Simulation summary

BSE on r2SCAN run on Bi4(O2)F10 (space group P-1, triclinic) finished: O K-edge XLD = 16.37 Mb, energy of the first O K-edge peak below the conduction band minimum (BSE) = 3.8 eV